Computed values

α-aluminum(III) oxide [R-3c], Cr_Al
functional: r²SCAN with HSE06 band edges
remark: further charges may be stable
transition level above valence band (+2/+1): 0.86 eV
transition level below conduction band (+2/+1): 7.23 eV
transition level above valence band (+1/0): 1.97 eV
transition level below conduction band (+1/0): 6.12 eV
transition level above valence band (0/-1): 6.40 eV
transition level below conduction band (0/-1): 1.70 eV